Calculated properties

NbPt4SSe9 [P3m1, no. 156] was studied in r²SCAN+rVV10, where its cell volume V (Z = 1) equals 325.4 Å³ and its volume per atom equals 21.69 Å³.
Within HSE06+D3, LiGe3SbTe5 [R3m, no. 160] is found to have a volume of the conventional unit cell (hexagonal axes, Z = 3) of 768.6 Å³ and a volume per atom of 25.62 Å³.